Calculated properties

Formula; Symmetry; Case; Functional; Result
Cs13Nb2In6As10; P-1, triclinic; -; r2SCAN+rVV10 shifted to the HSE06 gap; "refractive index at 589 nm (at 38° from c) 2.95; refractive index at 589 nm (at 53° from b) 3.15; refractive index at 589 nm (at 41° from a) 3.74"
vertical MoSi2N4/HfNCl heterostructure of monolayers; -; -; r2SCAN+rVV10 with HSE06 band edges; electron barrier from the lower sheet into the upper 0.608 eV
RbMgAsBr3Cl3; P1, triclinic; -; LDA; energy of formation -1.47 eV/atom
Sc3RuZn2; P4/mmm, tetragonal; -; r²SCAN; resistivity times mean free path along worst axis 10.7 ×10⁻¹⁶ Ω m²
SrRhZn3; P4/nmm, tetragonal; migration of the Sr vacancy, path: the easiest; r2SCAN on a learned potential's paths; migration barrier 1.05 eV
Na2TlUCl6; R3; -; r2SCAN+U; "electron mass (in the ab plane) 3.9 m_e; electron mass (along c) 2.7 m_e"
LiTl2AgSe4; I-4, tetragonal; -; r2SCAN+rVV10; "nearest neighbours (Li–Se) 2.53 Å; nearest neighbours (Ag–Se) 2.62 Å; nearest neighbours (Tl–Se) 2.67 Å"
CaInAlSe4; I-4, tetragonal; +1% (100) biaxial strain; HSE; volume 30.2 Å³/atom
RbYBr4; C2/c, monoclinic; (110)-oriented surface; r2SCAN+rVV10; surface energy 0.08 J/m2
Sr3Ta2O7; I4/mmm, tetragonal; -; r²SCAN; "colour CIELAB (L*) 61; colour CIELAB (a*) 44; colour CIELAB (b*) 66; colour CIELAB (C*) 79"
BaSbTeO6; P312, trigonal; -; r²SCAN; energy of formation -1.75 eV/atom
Ti3C2Si; P63/mmc; -; WC; density of states within about 0.4 eV of the Fermi level 0.307 states/eV per atom
Y4GeAs2S; P2/m, monoclinic; -; r²SCAN; "plasma frequency 2.01 eV; rms Fermi velocity 5.71 ×10⁵ m/s; resistivity times mean free path 73.3 ×10⁻¹⁶ Ω m²; lowest plasma frequency 1.79 eV; highest plasma frequency 2.14 eV; resistivity times mean free path along best axis 63.9 ×10⁻¹⁶ Ω m²"
SrMgZn2; R-3m, rhombohedral; -; BLYP; volume 26.9 Å³/atom
CuHgZnF6; C2/c; -; r2SCAN+U; "field gradient Vzz (Cu) -24.3 ×10²¹ V/m²; field gradient's asymmetry (Cu) 0.03; quadrupole coupling size (Cu) 129 MHz; highest NQR line (Cu) 64.7 MHz; field gradient Vzz (Zn) 1.49 ×10²¹ V/m²; field gradient's asymmetry (Zn) 0.56"
LaCuTeSe; P2_1/c, monoclinic; (112)-oriented surface, terminated by Te (out of La2CuTeSe) over La2CuSe (out of La2CuTeSe) and Se; r2SCAN+rVV10; tensile surface stress averaged over directions 0.4 N/m
CaAcIn; P63/mmc; (10-12) surface; r²SCAN; surface energy 0.85 J/m2
Zn2As2O7; C2/c, monoclinic; As monovacancy, Wyckoff position 8f (0.1, 0.0, 0.31); r2SCAN with HSE06 band edges; "transition level above valence band (+3/+2) 0.54 eV; transition level below conduction band (+3/+2) 3.66 eV; transition level above valence band (+2/+1) 1.48 eV; transition level below conduction band (+2/+1) 2.72 eV; transition level above valence band (+1/-1) 1.75 eV; transition level below conduction band (+1/-1) 2.44 eV"
Mn2CoSi; I-4m2, tetragonal; -; PBEsol+DMFT at 600 K with a fixed double counting; "magnetic ions' share of the states at the poorer edge of the gap by DMFT, taken as 0 if there is no gap or a wide band sets it 0.00 %; mean lasting moment of the Mn atoms by DMFT 1.92 μB"
Sc6Al2CO; Fm-3m, cubic; -; r²SCAN; "interband ε2 (3 eV) 14; interband ε2 (5 eV) 5.3"
Cs2AgCaCl6; P4/mmm, tetragonal; -; r2SCAN+rVV10; net moment 0.00 μB/atom
Si (100) on a Sr2ZnN2 (110) substrate, coincidence cell 3; -; -; r2SCAN+rVV10; "work of separation 1.78 J/m²; shortest distance across 1.74 Å; interface dipole 2.34 eV"
Ba3SnHf2O9; P4/mmm; at 1.5 GPa; HSE06@PBE; theoretical band gap 4.39 eV
IrTeSe; P3m1, trigonal; -; r2SCAN+rVV10; states at Fermi level with spin-orbit coupling 0.58 per eV per atom